HfTiZr2O2 in P1, external pressure of 4.5 GPa / HSE03 / volume: 14.5 Å³/atom